DFT results

| crystal | symmetry | functional | remark | result |
|---|---|---|---|---|
| Au2PS2 | C2/m, #12 | r2SCAN+rVV10 | - | magnetic moment 0.00 μB per formula unit |
| FeCoPdCu | Pmmm | revPBE | another spin order may be lower | magnetic moment 4.96 μB/formula unit |
| NiFe | P4/nmm, #129 | DFT (r2SCAN) | - | total magnetic moment 3.57 μB/formula unit |
| Rh3Co3Al2 | Pm | DFT-PBEsol | another spin order may be lower | total magnetic moment 5.56 μB/formula unit |
| GeWO4 | Cmmm, #65 | r2SCAN+U | - | magnetic moment per formula unit 0.00 μB |
| UKCsBr6 | F-43m, #216 | DFT-PBEsol | another spin order may be lower | total magnetic moment per formula unit 2.00 μB |
| Ir2Ru | Pnma, #62 | hybrid DFT (HSE06) | - | magnetic moment 0.00 μB per formula unit |
| PtNi2Co3 | C2, #5 | DFT (r2SCAN) | - | magnetic moment per formula unit 7.53 μB |
| RbFeO5S | Pca21, #29 | DFT (r2SCAN) | - | magnetic moment 0.00 μB/formula unit |
| Cr7Ti5 | P-3m1, #164 | DFT (r2SCAN) | - | net magnetic moment 0.00 μB/formula unit |
| defect stannite In2ZnSe4 | I-42m, #121 | DFT (r2SCAN) | - | net moment per formula unit 0.00 μB |
| Ba5Nb2O11 | C2/m, #12 | DFT (r2SCAN) | - | net moment m per formula unit 0.00 μB |
| MnTiP2O8 | R3, #146 | r2SCAN+U | - | total magnetic moment 1.67 μB/formula unit |
| antiperovskite AuCa3N | - | DFT-PBEsol | - | net moment 0.00 μB/formula unit |
| SrSn2P2 | R-3m | r2SCAN+rVV10 | - | magnetic moment 0.00 μB per formula unit |
| Mg2AsN3 | Imm2, #44 | DFT (r2SCAN) | - | magnetic moment 0.00 μB per formula unit |